Simulation summary

DFT-r2SCAN gives Sc₄CoRh₃ (Pmmm) (remark: metallic, and in good metals electrons carry most of the heat) a Pugh's ratio B/G of 2.17, a longitudinal sound velocity of 5.60 km s⁻¹, a v_t of 2.99 km s⁻¹, an average acoustic velocity of 3.34 km s⁻¹, a θ_Debye of 392 K and a lower limit of lattice thermal conductivity of 1.0 W/mK. r2SCAN+U+rVV10 gives KCrVCl₆ (P-31c) a Pugh's ratio B/G of 2.09, a longitudinal sound velocity of 3.96 km s⁻¹, a v_t of 2.14 km s⁻¹, an average acoustic velocity of 2.39 km s⁻¹, a θ_Debye of 240 K and a lower limit of lattice thermal conductivity of 0.52 W/mK. DFT-r2SCAN gives Y₆SbP₄ (Cmcm) (remark: metallic, and in good metals electrons carry most of the heat) a Pugh's ratio B/G of 1.65, a longitudinal sound velocity of 5.48 km s⁻¹, a v_t of 3.17 km s⁻¹, an average acoustic velocity of 3.52 km s⁻¹, a θ_Debye of 359 K and a lower limit of lattice thermal conductivity of 0.77 W/mK. DFT-r2SCAN gives Sc6InSn (P4/mmm) (remark: metallic, and in good metals electrons carry most of the heat) a Pugh's ratio B/G of 1.62, a longitudinal sound velocity of 5.21 km s⁻¹, a v_t of 3.03 km s⁻¹, an average acoustic velocity of 3.36 km s⁻¹, a θ_Debye of 352 K and a lower limit of lattice thermal conductivity of 0.77 W/mK. DFT-r2SCAN gives LaY₃Al₂ (Pmc2₁) (remark: metallic, and in good metals electrons carry most of the heat) a Pugh's ratio B/G of 2.02, a longitudinal sound velocity of 4.31 km s⁻¹, a v_t of 2.35 km s⁻¹, an average acoustic velocity of 2.62 km s⁻¹, a θ_Debye of 258 K and a lower limit of lattice thermal conductivity of 0.55 W/mK. r2SCAN+U predicts that Zn₂MnTa₂O₈ (C2/c) has a Pugh's ratio B/G of 2.79, a longitudinal sound velocity of 5.36 km s⁻¹, a v_t of 2.64 km s⁻¹, an average acoustic velocity of 2.97 km s⁻¹, a θ_Debye of 391 K and a lower limit of lattice thermal conductivity of 1.2 W/mK. DFT-r2SCAN gives Ti₄CuC₂ (Cmcm) (remark: metallic, and in good metals electrons carry most of the heat) a Pugh's ratio B/G of 1.71, a longitudinal sound velocity of 7.90 km s⁻¹, a v_t of 4.52 km s⁻¹, an average acoustic velocity of 5.03 km s⁻¹, a θ_Debye of 643 K and a lower limit of lattice thermal conductivity of 1.7 W/mK. DFT-r2SCAN predicts that Sc₂WRu₅B₂ (P4/mbm) (remark: metallic, and in good metals electrons carry most of the heat) has a Pugh's ratio B/G of 2.06, a longitudinal sound velocity of 6.49 km s⁻¹, a v_t of 3.52 km s⁻¹, an average acoustic velocity of 3.93 km s⁻¹, a θ_Debye of 493 K and a lower limit of lattice thermal conductivity of 1.3 W/mK. r2SCAN+rVV10 predicts that HgCdSe₂ (Cm) has a Pugh's ratio B/G of 4.10, a longitudinal sound velocity of 3.22 km s⁻¹, a v_t of 1.38 km s⁻¹, an average acoustic velocity of 1.56 km s⁻¹, a θ_Debye of 152 K and a lower limit of lattice thermal conductivity of 0.36 W/mK. DFT-r2SCAN gives Mg2PtSn (P63/mmc) (remark: metallic, and in good metals electrons carry most of the heat) a Pugh's ratio B/G of 2.27, a longitudinal sound velocity of 4.39 km s⁻¹, a v_t of 2.31 km s⁻¹, an average acoustic velocity of 2.58 km s⁻¹, a θ_Debye of 286 K and a lower limit of lattice thermal conductivity of 0.69 W/mK. r2SCAN+rVV10 predicts that C₁₂H₂₀N₄O₁₂P₄ (P-1) has a Pugh's ratio B/G of 2.72, a longitudinal sound velocity of 4.35 km s⁻¹, a v_t of 2.16 km s⁻¹, an average acoustic velocity of 2.42 km s⁻¹, a θ_Debye of 341 K and a lower limit of lattice thermal conductivity of 1.1 W/mK. DFT-r2SCAN gives Ca₂ScRh₄Sb₃ (P-4m2) (remark: metallic, and in good metals electrons carry most of the heat) a Pugh's ratio B/G of 3.42, a longitudinal sound velocity of 4.60 km s⁻¹, a v_t of 2.11 km s⁻¹, an average acoustic velocity of 2.38 km s⁻¹, a θ_Debye of 257 K and a lower limit of lattice thermal conductivity of 0.65 W/mK.